At the r2SCAN+rVV10 level, barium indium antimonide (Ba2InSb2) in Cmc21 shows a volume of the unit cell of 794.4 Å³ and a number of formula units Z of 4.

At the r²SCAN level, the Zr-Ag-Sn compound ZrAgSn2 in P4/nmm shows a unit cell volume (8 atoms) of 172.6 Å³.

According to HISS, AgCuMgSiSe4 in I-4 has a conventional cell volume of 376.0 Å³, a number of atoms in the cell of 16 and a volume per atom of 23.50 Å³.

At the PET-OMat-S (machine-learned potential) level, the Ir-Ni-Cu compound IrNiCu2 in Pmm2 shows a volume of the conventional unit cell (Z = 1) of 49.52 Å³.

According to PET-OMAD-S (machine-learned potential), the Ca-In-Al compound Ca5In4Al in P4/mmm has a unit cell volume of 267.6 Å³ and a number of formula units Z of 1.

At the SCAN+rVV10 level, gamma-P3N5 shows a cell volume V of 147.0 Å³, a number of atoms in the cell of 16 and a volume per atom of 9.187 Å³.

According to B3LYP, Sr2YbNbO6 in P21/c has a volume of the unit cell of 282.8 Å³, a number of atoms in the cell of 20 and a volume per atom of 14.14 Å³.

At the r2SCAN+rVV10 level, In2GeS2 in R-3m shows a cell volume (hexagonal axes) of 772.2 Å³, a number of atoms in the cell of 30 and a volume per atom of 25.74 Å³.

According to PBE, GeSc2S2Te2 in Imm2 has a unit cell volume (14 atoms) of 387.0 Å³.

At the r²SCAN level, calcite-type InBO3 in R-3c shows a unit cell volume (hexagonal axes) of 314.7 Å³ and a number of atoms in the cell of 30.

At the PBEsol level, GaBNSb in Pmn21 shows a cell volume V of 117.2 Å³ and a number of formula units Z of 2.

At the HSE06+D3 level, strontium magnesium bromide (Sr2MgBr6) in R-3 shows a unit cell volume (hexagonal axes) of 823.8 Å³ and a number of formula units Z of 3.

At the r2SCAN+rVV10 level, indium antimonide (InSb) in P-3m1 shows a unit-cell volume of 419.9 Å³ and a number of atoms in the cell of 12.

At the MACE-MPA-0 (machine-learned potential) level, Ga2InSb2As in P3m1 shows a unit-cell volume of 179.8 Å³ and a number of atoms in the cell of 6.

At the r²SCAN level, MnRuIrSn in F-43m shows a cell volume of 244.0 Å³ and a number of formula units Z of 4.

At the r²SCAN level, MnGeP2 chalcopyrite shows a unit cell volume (16 atoms) of 329.3 Å³ and a volume per atom of 20.58 Å³.